Calculated properties

We ran TM on tetragonal NbRh₂Pt (P4/mmm, tetragonal) and found that its unit cell volume is 58.92 Å³, its number of atoms in the cell is 4 and its volume per atom is 14.73 Å³. We ran r²SCAN+rVV10 on Mg4Sc5In3S16 (R-3m) and found that its unit cell volume (hexagonal axes) is 1826 Å³ and its number of atoms in the cell is 84. When CdTiGa2 (P4/mmm) is calculated with WC, the unit cell volume is 66.10 Å³ and the number of atoms in the cell is 4. When tetragonal ScFeGa₅ (P4/mmm, tetragonal) is calculated with r²SCAN+rVV10, the unit cell volume is 109.9 Å³, the number of formula units Z is 1 and the volume per atom is 15.70 Å³.